Computed values

Zn3Pd8P2 (Cmmm) by DFT-r2SCAN -> ρλ product along the least favorable axis 24.5 ×10⁻¹⁶ Ω m²
Hf3Mg (I4/mmm) by DFT-r2SCAN -> ρλ product along the least favorable axis 30.4 ×10⁻¹⁶ Ω m²
Ga3Pd2RhMg3 (P-62m) by DFT-r2SCAN -> ρλ product along the least favorable axis 14.4 ×10⁻¹⁶ Ω m²
Mg2Sr13 (P-1) by DFT-r2SCAN -> ρλ product along the least favorable axis 82.0 ×10⁻¹⁶ Ω m², spin polarisation of the current -18 %